First-principles data

We ran RPA+ on HSE06's orbitals on fluorine diffusing interstitially in germanium (Ge) (diamond-cubic, singly negative) (remark: not checked against measurements) and found that its migration barrier (in all three dimensions) is 0.68 eV.